Calculated properties

Compound, Symmetry, System, Functional, Remark, Result
I-Cu₂WS₄, -, "P dopant on a S site (P_{S}), at the chemical potential limit most favorable to the defect", r²SCAN+rVV10 with HSE06 band edges, -, charge-state +1 formation energy (EF at the VB maximum) 1.98 eV; charge-state 0 formation energy (EF at the VB maximum) 2.24 eV; charge-state -1 formation energy (EF at the VB maximum) 3.46 eV
Cs₂LiAl₃F₁₂, R3̄m, "vacancy on the Li sublattice (V_{Li}), at the chemical potential limit most favorable to the defect", r²SCAN with HSE06 band edges, further charges may be stable, charge-state +1 formation energy (EF at the VB maximum) 2.09 eV; charge-state 0 formation energy (EF at the VB maximum) 1.16 eV; charge-state -1 formation energy (EF at the VB maximum) 4.29 eV
MgZnO2, P3m1, "O vacancy, site 1a at 0 0 0.61, in the growth that favours it most", r²SCAN with HSE06 band edges, further charges may be stable, charge-state +2 formation energy (EF at the VB maximum) -2.61 eV; charge-state +1 formation energy (EF at the VB maximum) -0.61 eV; charge-state 0 formation energy (EF at the VB maximum) 1.26 eV
ordered ZnTe₀.₈S₀.₂, Imm2, "Fe dopant on a Zn site (Fe_{Zn}), 2a site (0, 0, 0), most favorable growth conditions for the defect", r²SCAN+rVV10 with HSE06 band edges, -, charge-state +1 formation energy (EF at the VB maximum) 0.15 eV; charge-state 0 formation energy (EF at the VB maximum) 0.20 eV; charge-state -1 formation energy (EF at the VB maximum) 1.72 eV
MgBeO₂, Pna2₁, "vacancy on the Mg sublattice (V_{Mg}), at the chemical potential limit most favorable to the defect", r²SCAN with HSE06 band edges, -, charge-state +3 formation energy (EF at the VB maximum) 1.61 eV; charge-state +2 formation energy (EF at the VB maximum) 1.75 eV; charge-state +1 formation energy (EF at the VB maximum) 2.58 eV; charge-state -1 formation energy (EF at the VB maximum) 4.48 eV; charge-state -2 formation energy (EF at the VB maximum) 7.46 eV
ordered ZnTe₀.₅Se₀.₅, Cm, "Eu dopant on a Zn site (Eu_{Zn}), 2a site (0.75, 0, 0.22), most favorable growth conditions for the defect", r²SCAN+rVV10 with HSE06 band edges, further charges may be stable, charge-state 0 formation energy (EF at the VB maximum) 1.52 eV
spinel Si₃N₄, -, "C dopant on a N site (C_{N}), at the chemical potential limit most favorable to the defect", r²SCAN with HSE06 band edges, -, charge-state +3 formation energy (EF at the VB maximum) 0.15 eV; charge-state 0 formation energy (EF at the VB maximum) 2.93 eV; charge-state -1 formation energy (EF at the VB maximum) 4.78 eV
ordered CdTe₀.₂₅Se₀.₇₅, Pmm2, "Se-on-Cd antisite defect (Se_{Cd}), 1a site (0, 0, 0), most favorable growth conditions for the defect", r²SCAN+rVV10 with HSE06 band edges, -, charge-state +2 formation energy (EF at the VB maximum) 1.68 eV; charge-state +1 formation energy (EF at the VB maximum) 1.71 eV; charge-state 0 formation energy (EF at the VB maximum) 1.97 eV; charge-state -1 formation energy (EF at the VB maximum) 3.41 eV; charge-state -2 formation energy (EF at the VB maximum) 4.74 eV
ordered BeTe₀.₅S₀.₅, I4̄2d, "N dopant on a S site (N_{S}), at the chemical potential limit most favorable to the defect", r²SCAN with HSE06 band edges, further charges may be stable, charge-state 0 formation energy (EF at the VB maximum) 2.06 eV; charge-state -1 formation energy (EF at the VB maximum) 2.53 eV
BaYCuTe₂Se, Cmcm, "vacancy on the Y sublattice (V_{Y}), at the chemical potential limit most favorable to the defect", r²SCAN+rVV10 with HSE06 band edges, -, charge-state +1 formation energy (EF at the VB maximum) 2.30 eV; charge-state -3 formation energy (EF at the VB maximum) 4.11 eV
wurtzite-stannite Cu2ZnSnS4, -, "substitutional Er on the Cu site, under the most favorable growth conditions for the defect", r²SCAN with HSE06 band edges, further charges may be stable, charge-state +2 formation energy (EF at the VB maximum) 1.07 eV; charge-state +1 formation energy (EF at the VB maximum) 1.94 eV; charge-state 0 formation energy (EF at the VB maximum) 2.29 eV
scheelite LuVO₄, -, "vacancy on the O sublattice (v_{O}), at the chemical potential limit most favorable to the defect", r²SCAN with HSE06 band edges, -, charge-state +2 formation energy (EF at the VB maximum) -4.45 eV